Formula; Space group; System; Theory; Remark; Result
tetragonal MgBaAsF; P4/nmm, #129; hydrogen at an interstitial site (H_i); r²SCAN with HSE06 band edges; -; "transition level (−/+) above E_v 1.25 eV; transition level (−/+) below E_c 0.95 eV"
chalcopyrite AlCuS2; -; aluminum vacancy (VAl); HSE06; further charges may be stable; "acceptor level (−/0) above E_v 0.65 eV; acceptor level (−/0) below E_c 2.51 eV; double acceptor level (2−/−) above E_v 1.23 eV; double acceptor level (2−/−) below E_c 1.92 eV; triple acceptor level (3−/2−) above E_v 1.69 eV; triple acceptor level (3−/2−) below E_c 1.46 eV"
monoclinic InAgSeS; Cc, #9; indium-site manganese (MnIn); HSE06; -; "acceptor level (−/0) above E_v 0.25 eV; acceptor level (−/0) below E_c 0.97 eV"
4H-SiC; -; fluorine–magnesium defect pair (FC–MgSi); r2SCAN; at or just beyond a band edge in HSE06; double donor level (+/2+) above E_v -0.27 eV
3R beta-CuSCN; -; nitrogen self-interstitial (N_i); r²SCAN with HSE06 band edges; -; "donor level (0/+) above E_v 0.22 eV; donor level (0/+) below E_c 3.20 eV; double acceptor level (2−/−) above E_v 1.80 eV; double acceptor level (2−/−) below E_c 1.62 eV"
C22H24N4O4Zn; P-1; H vacancy, site 2i at 0.35 0.5 0.93; r²SCAN+rVV10 with HSE06 band edges; -; "donor level (0/+) above E_v 1.93 eV; donor level (0/+) below E_c 0.94 eV; acceptor level (−/0) above E_v 2.62 eV; acceptor level (−/0) below E_c 0.24 eV"
M'-TaYO4; P2/c, #13; tantalum vacancy (VTa); r²SCAN with HSE06 band edges; -; "triple donor level (2+/3+) above E_v 0.24 eV; triple donor level (2+/3+) below E_c 5.43 eV; acceptor level (−/0) above E_v 2.22 eV; acceptor level (−/0) below E_c 3.46 eV; transition level (5−/−) above E_v 2.71 eV; transition level (5−/−) below E_c 2.96 eV"
baddeleyite (ZrO2); -; titanium–vacancy defect pair (TiZr–VZr); r2SCAN; "the host may rearrange around Ti_Zr–v_Zr(-2); Ti_Zr–v_Zr can rearrange into a lower defect"; transition level (4−/2−) above E_v 1.20 eV
Ba2YAlSe5; P-1; Zr on Y's site; r²SCAN+rVV10 with HSE06 band edges; further charges may be stable; "donor level (0/+) above E_v 1.91 eV; donor level (0/+) below E_c 0.62 eV"
monoclinic Ti6Li2O13; C2/m, #12; lithium-site erbium (ErLi); r²SCAN with HSE06 band edges; "further charges may be stable; 4f levels left out"; "double donor level (+/2+) above E_v 3.94 eV; double donor level (+/2+) below E_c 0.69 eV"
tetragonal ZnSrAsF; P4/nmm, #129; fluorine on the arsenic site (FAs); DD-RSH-CAM; further charges may be stable; "transition level (0/2+) above E_v 0.50 eV; transition level (0/2+) below E_c 1.45 eV"
quartz-type GeO2; -; hafnium–vacancy defect pair (HfGe–VGe); PBE0; the host may rearrange around Hf_Ge–v_Ge(+1); donor level (0/+) above E_v 0.79 eV